Calculated properties

[DFT-r2SCAN] RuSiZr [Pnma]: lowest optical-branch frequency at the BZ center (negative for an imaginary mode) = 123.8 cm^-1, average linear CTE at room temperature = 6.146 ppm/K, Grüneisen coefficient at a temperature of 300 K = 1.520, Cp at room temperature = 68.58 J/(mol K), S(298.15 K) = 82.05 J/(mol K)